First-principles data

formula & space group & method & remark & unit cell volume (hexagonal axes, Z = 3) [Å³] & volume per atom [Å³] \\
\hline
ZrTiFeAl$_3$ & R3m & DFT (r2SCAN) & doubtful & 289.3 & 16.07 \\